- Zr2SiSe [P63/mmc]: r²SCAN magnetic moment 0.00 μB/formula unit
- Mn2NiAuSb2 [R3m]: vdW-DF-cx magnetic moment 8.98 μB/formula unit
- CaCoO2 [P4/mmm]: PW91 (remark: another spin order may be lower) magnetic moment 1.85 μB/formula unit
- LiHoO2 [R-3m]: HSE (remark: other calculations of this phase find no net moment) magnetic moment 4.0 μB/formula unit
- CdIn [Pm-3m]: GGA-PBEsol magnetic moment 0.00 μB/formula unit
- ZnTa2S6 [P-31m]: r²SCAN+D4 magnetic moment 0.00 μB/formula unit
- Tl2Al4Te9 [C2/m]: r²SCAN+rVV10 magnetic moment 0.00 μB/formula unit
- MnOF [R-3m]: r²SCAN+U magnetic moment 0.00 μB/formula unit
- Ba4Ir4B3 [Cm]: r²SCAN magnetic moment 0.00 μB/formula unit
- Zr3Tc2Ga3B [P63/mcm]: r²SCAN magnetic moment 0.00 μB/formula unit
- Ba2SiO4 [P-3m1]: r²SCAN magnetic moment 0.00 μB/formula unit
- LaFeRhSi2 [P4/nmm]: r²SCAN magnetic moment 0.00 μB/formula unit
- MnFeS2 [P-3m1]: r²SCAN (remark: the magnetic order is undecided) magnetic moment 1.0 μB/formula unit
- MgMo2N4 [Pmma]: r²SCAN (remark: the magnetic order is undecided) magnetic moment 0.83 μB/formula unit
- Ruddlesden-Popper Sr2MnO4: GGA-PBE magnetic moment 0.00 μB/formula unit
- Gd2SBr2 [R-3m]: r²SCAN+rVV10 magnetic moment 0.00 μB/formula unit
- Co2FeB2 [P4/mbm]: LAK (remark: doubtful: it relaxed to a cell whose proportions differ from the given one's by over 8%; another spin order may be lower) magnetic moment 5.76 μB/formula unit
- InAlB2O6 [C2/c]: r²SCAN magnetic moment 0.00 μB/formula unit
- schafarzikite (FeSb2O4): r²SCAN+rVV10 magnetic moment 0.00 μB/formula unit